According to B3LYP, iodine(I) chloride (P21/c, no. 14) (remark: it relaxed far from the starting structure) has a computed bandgap of 3.49 eV.
According to HSE06, Al3V8(BO3)11 (R32, no. 155) has a computed bandgap of 3.03 eV.
According to HSE06, BiInTa2O8 (P-1, no. 2) has a computed bandgap of 4.47 eV.
At the r2SCAN level, B2 AgCd shows a computed bandgap of 0.00 eV. As measured, it has a band gap of 0 eV (metallic, no gap).
According to HSE06, BiCu2O2(PO4) (Pnma) has a computed bandgap of 3.60 eV.
According to r2SCAN+rVV10, YScHfSe5 (C2/m, no. 12) has a computed bandgap of 0.94 eV.
At the HSE06 level, LaCuAsO (P4/nmm, no. 129) shows a computed bandgap of 0.00 eV.
According to r2SCAN, Sr4NiPd3B4N4 (P-42m, no. 111) has a computed bandgap of 0.00 eV.
According to HSE06+D3, C11H24Cl6Ga2Te2 (P-1) has a computed bandgap of 5.08 eV.
According to r2SCAN+rVV10, lanthanum oxyselenide (I4/mmm, no. 139) has a computed bandgap of 2.94 eV.
At the HSE06 level, CsSrCO3F (P-6m2, no. 187) (+0.75% biaxial strain in the (11-20) plane) shows a computed bandgap of 6.02 eV.
At the r2SCAN level, Ag5ZnGa2 (Immm, no. 71) shows a computed bandgap of 0.00 eV.
At the r2SCAN+rVV10 level, LiPb2InI6 (R3, no. 146) shows a computed bandgap of 1.96 eV.
At the HSE06 level, a (110) slab of VW8 (I4/mmm, no. 139) (13.3 Å film) shows a computed bandgap of 0.00 eV.
According to HISS, Pd4Pt2Ge3 (Amm2, no. 38) has a computed bandgap of 0.00 eV.
According to HSEsol, CsSr2I5 (Cmcm) has a computed bandgap of 4.77 eV.
At the HSE06 level, LiCuS (F-43m, no. 216) shows a computed bandgap of 2.35 eV. Experimentally, LiCuS (phase not stated) has an optical gap of 2.5 eV (assuming forbidden direct transition, sputtered film, optical transmission and reflection).
According to r2SCAN0, MgZn5O6 (P3m1, no. 156) has a computed bandgap of 3.79 eV.
At the r2SCAN+rVV10 level, CsRb3Ag2P2 (Pm, no. 6) shows a computed bandgap of 1.28 eV.
According to optPBE-vdW, CeNi2In (Fm-3m, no. 225) has a computed bandgap of 0.00 eV.
According to HSE06, a (101) film of MoSi2 (about 12 Å thick) has a computed bandgap of 0.00 eV.
At the HSE06 level, Sc2ZrN2 (Immm, no. 71) shows a computed bandgap of 0.00 eV.
At the r2SCAN level, InGa2SnS6 (C2/c, no. 15) shows a computed bandgap of 0.00 eV.
At the HSE06 level, LiTlTeSe3 (Cmcm, no. 63) shows a computed bandgap of 0.00 eV.
At the r2SCAN level, BaRuO4 (P21/c) shows a computed bandgap of 1.19 eV.
According to HSE06, CoMn2TiO6 (R3, no. 146) has a computed bandgap of 1.73 eV.
At the r2SCAN level, LaIn2Sn (P4/mmm) shows a computed bandgap of 0.00 eV.
At the HSE06 level, Ca2PtSi (Amm2) shows a computed bandgap of 0.00 eV.
At the r2SCAN level, LiSr3Cd (Cmcm, no. 63) shows a computed bandgap of 0.00 eV.
According to HSE06, Ca2Cu2ZrS5 (C2/m, no. 12) has a computed bandgap of 0.85 eV.
According to HSE06, V5Pd (C2/m, no. 12) has a computed bandgap of 0.00 eV.
According to HSE06, NaLiCa2Cl6 (R3, no. 146) has a computed bandgap of 7.16 eV.